Computed values

Ca(HF2)2 (Fddd) was studied in r2SCAN, where its quadrupole coupling size (H) equals 0.060 MHz, its highest NQR line (H) equals 0.045 MHz, its field gradient Vzz (F) equals 10.6 ×10²¹ V/m² and its field gradient's asymmetry (F) equals 0.37. RbAu3Ga2 (Pnma) was studied in r2SCAN, where its quadrupole coupling size (Ga) equals 13.2 MHz and its highest NQR line (Ga) equals 7.11 MHz. Within r2SCAN, Na2PaTi2S6 (C2/m) is found to have a quadrupole coupling size (Ti) of 5.20 MHz and a highest NQR line (Ti) of 1.11 MHz. Within r2SCAN, TiCo2Ni6 (C2/m) is found to have a quadrupole coupling size (Co) of 25.8 MHz and a highest NQR line (Co) of 5.35 MHz. Within r²SCAN+rVV10, Rb2CaI2Br2 (I4/mmm) is found to have a quadrupole coupling size (Ca) of 0.589 MHz, a highest NQR line (Ca) of 0.126 MHz, a field gradient Vzz (I) of 5.63 ×10²¹ V/m², a field gradient's asymmetry (I) of 0.00, a quadrupole coupling size (I) of 93.7 MHz and a highest NQR line (I) of 28.1 MHz. Within r2SCAN, BiTa(P2O7)2 (P21/c) is found to have a quadrupole coupling size (Ta) of 1342 MHz and a highest NQR line (Ta) of 287 MHz. Within r2SCAN, CaMg2Ga10 (Fmmm) is found to have a quadrupole coupling size (Mg) of 1.22 MHz and a highest NQR line (Mg) of 0.351 MHz. K2TlTeS (P21/m) was studied in r²SCAN+rVV10, where its quadrupole coupling size (S) equals 17.7 MHz and its highest NQR line (S) equals 8.89 MHz. Au8Zn2Ge (Cm) was studied in r2SCAN, where its quadrupole coupling size (Ge) equals 12.3 MHz and its highest NQR line (Ge) equals 2.03 MHz. Within r2SCAN, CsK4ReO6 (C2/m) is found to have a quadrupole coupling size (Re) of 101 MHz and a highest NQR line (Re) of 28.7 MHz. Within r²SCAN+rVV10, MgGaBi (Pnma) is found to have a quadrupole coupling size (Ga) of 20.9 MHz, a highest NQR line (Ga) of 10.5 MHz, a field gradient Vzz (Bi) of -13.5 ×10²¹ V/m², a field gradient's asymmetry (Bi) of 0.77, a quadrupole coupling size (Bi) of 138 MHz and a highest NQR line (Bi) of 21.8 MHz. Within r²SCAN+rVV10, HgBiSb (I4mm) is found to have a quadrupole coupling size (Sb) of 106 MHz and a highest NQR line (Sb) of 31.9 MHz. SrGaSi (P-6m2) was studied in r2SCAN, where its quadrupole coupling size (Ga) equals 2.76 MHz, its highest NQR line (Ga) equals 1.38 MHz, its field gradient Vzz (Si) equals -1.52 ×10²¹ V/m² and its field gradient's asymmetry (Si) equals 0.00. CsLaIn2Br6 (R3) was studied in r²SCAN+rVV10, where its quadrupole coupling size (La) equals 4.25 MHz and its highest NQR line (La) equals 0.912 MHz. Ti2Pd3Cu2 (C2/m) was studied in r2SCAN, where its quadrupole coupling size (Cu) equals 10.7 MHz and its highest NQR line (Cu) equals 5.85 MHz. Within r2SCAN, BaCuP (P-6m2) is found to have a quadrupole coupling size (Cu) of 71.4 MHz, a highest NQR line (Cu) of 35.7 MHz, a field gradient Vzz (P) of -2.31 ×10²¹ V/m² and a field gradient's asymmetry (P) of 0.00. Within r2SCAN, MgAg3Al2 (P4/mmm) is found to have a quadrupole coupling size (Al) of 1.50 MHz and a highest NQR line (Al) of 0.449 MHz. Th2In (I4/mcm) was studied in r2SCAN, where its quadrupole coupling size (In) equals 206 MHz and its highest NQR line (In) equals 34.4 MHz. Within r²SCAN+rVV10, Y2GeSb (Cmcm) is found to have a quadrupole coupling size (Sb) of 15.3 MHz and a highest NQR line (Sb) of 4.52 MHz. Within r2SCAN, Cu2Au6Al (C2/m) is found to have a quadrupole coupling size (Al) of 5.04 MHz and a highest NQR line (Al) of 1.40 MHz. Within r2SCAN, Na2Sr(CO3)2 (R-3) is found to have a quadrupole coupling size (O) of 7.63 MHz and a highest NQR line (O) of 2.02 MHz. NaAg3Br4 (I-42m) was studied in r²SCAN+rVV10, where its quadrupole coupling size (Br) equals 78.8 MHz and its highest NQR line (Br) equals 39.5 MHz. Within r²SCAN+rVV10, Rb2MnSe3 (Cmcm) is found to have a quadrupole coupling size (Mn) of 12.8 MHz and a highest NQR line (Mn) of 3.82 MHz. Within r²SCAN+U+rVV10, MnGa2Br4Cl4 (C2/m) is found to have a quadrupole coupling size (Ga) of 18.5 MHz, a highest NQR line (Ga) of 9.89 MHz, a field gradient Vzz (Cl) of 14.0 ×10²¹ V/m², a field gradient's asymmetry (Cl) of 0.76, a quadrupole coupling size (Cl) of 27.8 MHz and a highest NQR line (Cl) of 15.1 MHz. Within r2SCAN, La2Pd6Si (P-3m1) is found to have a quadrupole coupling size (Pd) of 176 MHz, a highest NQR line (Pd) of 48.7 MHz, a field gradient Vzz (Si) of -2.79 ×10²¹ V/m² and a field gradient's asymmetry (Si) of 0.00. Within r2SCAN, SrAu2(SO4)4 (Fddd) is found to have a quadrupole coupling size (S) of 7.96 MHz and a highest NQR line (S) of 4.35 MHz. Within r2SCAN, Ba2CaMgAl2F14 (C2/c) is found to have a quadrupole coupling size (Ca) of 3.82 MHz, a highest NQR line (Ca) of 0.798 MHz, a field gradient Vzz (Mg) of -1.43 ×10²¹ V/m², a field gradient's asymmetry (Mg) of 0.80, a quadrupole coupling size (Mg) of 6.87 MHz and a highest NQR line (Mg) of 1.88 MHz. SrCaPd2Al4 (Amm2) was studied in r2SCAN, where its quadrupole coupling size (Ca) equals 2.91 MHz and its highest NQR line (Ca) equals 0.577 MHz. Within r²SCAN+rVV10, Cs2GeI2Br2 (I4/mmm) is found to have a quadrupole coupling size (Ge) of 17.2 MHz, a highest NQR line (Ge) of 2.86 MHz, a field gradient Vzz (I) of 47.0 ×10²¹ V/m², a field gradient's asymmetry (I) of 0.06, a quadrupole coupling size (I) of 782 MHz and a highest NQR line (I) of 234 MHz. Within r2SCAN, SrMnIrAs2 (I-4m2) is found to have a quadrupole coupling size (Mn) of 15.7 MHz, a highest NQR line (Mn) of 4.57 MHz, a field gradient Vzz (As) of -11.3 ×10²¹ V/m², a field gradient's asymmetry (As) of 0.46, a quadrupole coupling size (As) of 84.9 MHz and a highest NQR line (As) of 43.9 MHz. Rb2BeTiSe4 (Fddd) was studied in r²SCAN+rVV10, where its quadrupole coupling size (Be) equals 0.096 MHz, its highest NQR line (Be) equals 0.048 MHz, its field gradient Vzz (Ti) equals -1.31 ×10²¹ V/m², its field gradient's asymmetry (Ti) equals 0.72, its quadrupole coupling size (Ti) equals 7.83 MHz and its highest NQR line (Ti) equals 1.59 MHz. Within r²SCAN+rVV10, Na3In3GeI8 (R-3m) is found to have a quadrupole coupling size (In) of 35.7 MHz, a highest NQR line (In) of 5.74 MHz, a field gradient Vzz (Ge) of -0.035 ×10²¹ V/m², a field gradient's asymmetry (Ge) of 0.00, a quadrupole coupling size (Ge) of 0.166 MHz and a highest NQR line (Ge) of 0.028 MHz.